DFT results

With DFT-r2SCAN, we obtain for CoNi [R-3m] a unit-cell volume (hexagonal axes) of 63.60 Å³ and a number of formula units Z of 3. Calculations on WMoS$_4$ [P$\bar{6}$m2] with DFT (LDA) yield a unit-cell volume (6 atoms) of 102.8 Å³ and a volume per atom of 17.13 Å³. With DFT-PBEsol, we obtain for SnGe$_{12}$Si$_3$ [Pm] a unit-cell volume of 368.4 Å³, a number of formula units Z of 1 and a volume per atom of 23.02 Å³. Calculations on Hf3TaC [Pm-3m] with SOGGA yield a unit-cell volume of 88.00 Å³ and a number of atoms in the cell of 5.